Within HSE06, Ba(PF₆)₂ (barium hexafluorophosphate) in No. 115 is found to have a theoretical layer band gap of 10.25 eV. In1 N2 S1 Y4 in No. 187 was studied in r²SCAN, where its interband ε2 (3 eV) equals 4.4 and its interband ε2 (5 eV) equals 6.1. Al3 Mn1 Ru4 in No. 47 was studied in r²SCAN, where its states at the Fermi level per eV per atom of its element (Mn 3d) equals 0.36, its states at the Fermi level per eV per atom of its element (Ru 4d) equals 1.14 and its states at the Fermi level per eV per atom of its element (Al 3p) equals 0.18. Li on Ge's site in alpha-GeTe in R3m (in the growth that favours it most) was studied in r²SCAN+rVV10 with HSE06 band edges, where its formation energy with Fermi level at valence band top (charge 0) equals 0.09 eV and its formation energy with Fermi level at valence band top (charge -1) equals 0.09 eV.